{"formula": "Ga1 Nb2", "sg": "No. 139", "xc": "DFT (PBEsol)", "volume of the unit cell [Å³]": 100.2, "number of formula units Z": 2}
{"formula": "C3 Li2 N3 Na1 O3", "sg": "No. 8", "xc": "DFT (PBE)", "volume of the unit cell (24 atoms) [Å³]": 301.9}
{"formula": "In6 Sc1 Y1", "sg": "No. 123", "xc": "optB88-vdW", "volume of the unit cell [Å³]": 194.9, "number of atoms in the cell": 8, "volume per atom [Å³]": 24.37}
{"formula": "kesterite Cu2ZnSnSe4", "xc": "DFT (PBEsol)", "volume of the unit cell [Å³]": 363.4, "number of formula units Z": 2}
{"formula": "ordered Nb2Se0.75S0.25", "sg": "No. 107", "xc": "HSE06+D3(BJ)", "volume of the unit cell (24 atoms) [Å³]": 405.3}
{"formula": "AgTiO2", "sg": "R-3m", "xc": "r²SCAN+U", "volume of the unit cell (hexagonal axes) [Å³]": 177.4, "number of formula units Z": 3, "volume per atom [Å³]": 14.78}
{"formula": "Co4 Fe7 Ni3", "sg": "No. 123", "xc": "DFT (PBE)", "volume of the unit cell [Å³]": 161.2, "number of formula units Z": 1}
{"formula": "Br6 In2 Zr1", "sg": "No. 14", "xc": "r²SCAN+rVV10", "volume of the unit cell [Å³]": 574.0, "number of formula units Z": 2, "volume per atom [Å³]": 31.89}